Computed values

DFT (PBEsol) run on Fe3Ga (#71), -1% uniaxial strain along [010] finished: magnetic moment = 1.6 μ_B/atom
r2SCAN+U run on Li4Co3Ti3Sn2O16 (Cm) finished: magnetic moment = 0.0 μ_B/atom
r2SCAN meta-GGA run on Sr2YPtO6 (#14) finished: magnetic moment = 0.1 μ_B/atom
r2SCAN+U run on AgCu2F6 (#12) finished: magnetic moment = 0.0 μ_B/atom
r2SCAN+U run on Fe3InO6 (#8) finished: magnetic moment = 0.5 μ_B/atom
r2SCAN meta-GGA run on ordered MnGa0.5Al0.5 (#123) finished: magnetic moment = 0.0 μ_B/atom
DFT (PBEsol) run on PbMoF6 (#166), on the lattice of BaMoF6 finished: magnetic moment = 0.2 μ_B/atom
r2SCAN meta-GGA run on Ce2NBr (#194) finished: magnetic moment = 0.0 μ_B/atom